DFT results

At the r2SCAN+D4 level, α-TiAu shows a unit-cell edge length a of 3.318 Å and a cell length c of 6.067 Å. In experiments on it, a = 3.33 Å (TiCu type (B11), room-temperature phase).